Calculated properties

With r²SCAN, we obtain for Fe8Pt in R-3, No. 148 a total magnetic moment of 22.33 μB/formula unit.